r2SCAN+U predicts that burnsite (KCu7CdO2(SeO3)2Cl9) has a convex hull distance ΔE_hull of 5 meV/atom and a ρ of 3.82 g/cc.